Crystal, Space group, Case, Functional, Result
lithium rhodium fluoride LiRhF4, Cmmm, "under uniaxial strain of +2.4% in the [010] direction, other dimensions fixed", PBEsol, energy difference ΔE with respect to the unstrained lattice 0.657 meV per atom; uniaxial normal stress (compression negative) 0.705 GPa
CuV2O6, P-1, "(110) surface, 6.4 Å film", r²SCAN, maximum atom-resolved spin moment 0.660 Bohr magnetons